First-principles data

Q: What does PET-OMat-S (machine-learned potential) give for a neutral missing Ru atom (site 4 of 4) in TaRu2RhAl2 in #99 (48-atom cell, from the pure elements)?
A: The defect formation enthalpy ΔH_f is 1.38 eV.

Task: estimate the DFT (r2SCAN) result for a neutral missing Ru atom in Ca4Ru2O9 in #14 (site 4e at 0.17 0.5 0.17, Ru-rich).
Answer: defect formation enthalpy ΔH_f 7.66 eV